{"formula": "Cs2BrCl", "sg": "P4/mmm", "xc": "MACE-MPA-0+D3(BJ) (machine-learned potential)", "cell volume (4 atoms) [Å³]": 150.4}
{"formula": "NbCr2Si", "sg": "Ama2", "xc": "DFT-PBEsol", "cell volume (16 atoms) [Å³]": 206.0}
{"formula": "Co2Na3O5", "sg": "C2/m", "xc": "r2SCAN+U", "cell volume [Å³]": 391.2, "number of atoms in the cell": 40, "volume per atom [Å³]": 9.780}
{"formula": "Mg2Ti3O8", "sg": "P63mc", "xc": "DFT-r2SCAN", "cell volume (26 atoms) [Å³]": 283.1, "volume per atom [Å³]": 10.89}
{"formula": "Th2SiTe2", "sg": "P-3m1", "xc": "r2SCAN+rVV10", "cell volume (Z = 1) [Å³]": 174.6}
{"formula": "half-Heusler PtHfGe", "xc": "DFT-r2SCAN", "cell volume [Å³]": 230.3, "number of formula units Z": 4}
{"formula": "AlCsSe2", "sg": "C2/c", "xc": "SevenNet-l3i5 (machine-learned potential)", "cell volume [Å³]": 595.8, "number of atoms in the cell": 16, "volume per atom [Å³]": 37.24}
{"formula": "NbTaLi2O6", "sg": "R-3", "xc": "DFT-PBEsol", "cell volume (hexagonal axes) [Å³]": 317.3, "number of formula units Z": 3}
{"formula": "Ge2WO7", "sg": "P-1", "xc": "r2SCAN+rVV10", "cell volume [Å³]": 199.2, "number of atoms in the cell": 20, "volume per atom [Å³]": 9.960}
{"formula": "Sn2HgSbAs", "sg": "Imma", "xc": "r2SCAN+rVV10", "cell volume (Z = 4) [Å³]": 641.8}
{"formula": "PaY3Rb3Se8", "sg": "R-3m", "xc": "r2SCAN+rVV10", "cell volume (hexagonal axes, 45 atoms) [Å³]": 1450}
{"formula": "cubic ZnSe", "xc": "DFT-HSE06", "cell volume [Å³]": 185.3, "number of atoms in the cell": 8, "volume per atom [Å³]": 23.16}
{"formula": "Pb2Se3S", "sg": "Pm", "xc": "PET-OMat-S (machine-learned potential)", "cell volume [Å³]": 190.3, "number of formula units Z": 1}
{"formula": "BeCuTl2F6", "sg": "C2/c", "xc": "DFT-r2SCAN", "cell volume [Å³]": 623.2, "number of formula units Z": 4, "volume per atom [Å³]": 15.58}
{"formula": "Sn2Ga", "sg": "C2/m", "xc": "DFT-r2SCAN", "cell volume [Å³]": 147.3, "number of atoms in the cell": 6}
{"formula": "AgNaRbF6", "sg": "C2", "xc": "DFT-r2SCAN", "cell volume (Z = 2) [Å³]": 334.6, "volume per atom [Å³]": 18.59}
{"formula": "Al2GaIn3N6", "sg": "Cm", "xc": "DFT-PBEsol", "cell volume [Å³]": 312.6, "number of atoms in the cell": 24}
{"formula": "Al", "sg": "Fm-3m", "xc": "EAM (force field)", "cell volume [Å³]": 66.43, "number of atoms in the cell": 4}
{"formula": "KNaTe", "sg": "F-43m", "xc": "rSCAN", "cell volume (Z = 4) [Å³]": 472.6}
{"formula": "Ta4WMoC6", "sg": "P3m1", "xc": "DFT-PBEsol", "cell volume (12 atoms) [Å³]": 128.4}
{"formula": "Sn2Ca3O7", "sg": "Cmc21", "xc": "DFT-HSE06", "cell volume (48 atoms) [Å³]": 624.0}
{"formula": "orthorhombic BaI2", "sg": "Pnma", "xc": "MACE-MPA-0+D3(BJ) (machine-learned potential)", "cell volume [Å³]": 499.3, "number of atoms in the cell": 12}
{"formula": "YSe2", "sg": "P4/nmm", "xc": "DFT-PBEsol", "cell volume [Å³]": 132.2, "number of atoms in the cell": 6}
{"formula": "Mg5ZnSe6", "sg": "R3", "xc": "PET-MAD-S 1.6 (machine-learned potential)", "cell volume (hexagonal axes) [Å³]": 927.1, "number of atoms in the cell": 36}
{"formula": "CdNa2GeO4", "sg": "I-4", "xc": "DFT-PBEsol", "cell volume (16 atoms) [Å³]": 232.6}
{"formula": "HfZr5C6", "sg": "C2/m", "xc": "PET-OMAD-S (machine-learned potential)", "cell volume (Z = 2) [Å³]": 303.4}
{"formula": "ScY2Cs3Se6", "sg": "C2/m", "xc": "r2SCAN+rVV10", "cell volume (Z = 2) [Å³]": 741.4}
{"formula": "Ir2Nb3Zr3", "sg": "Pmm2", "xc": "DFT-r2SCAN", "cell volume (8 atoms) [Å³]": 146.3}
{"formula": "CsCl-type MgRh", "xc": "SCAN", "cell volume (Z = 1) [Å³]": 29.27}
{"formula": "Au2AgIn", "sg": "P4/mmm", "xc": "HSE12s", "cell volume (Z = 1) [Å³]": 75.48}
{"formula": "BiKS2", "sg": "R-3m", "xc": "DFT-PBE", "cell volume (hexagonal axes, 12 atoms) [Å³]": 334.5}
{"formula": "Ni3InP5", "sg": "Pmn21", "xc": "r2SCAN+rVV10", "cell volume (36 atoms) [Å³]": 524.5, "volume per atom [Å³]": 14.57}